Simulation summary

Within r2SCAN+rVV10, ZrH2I2Br2 (space group C2/m) is found to have a volume of 28 Å³ per atom.
Within r2SCAN+rVV10, SbAs$_2$Se$_6$ (space group C2/c) is found to have a volume of 25 Å³ per atom.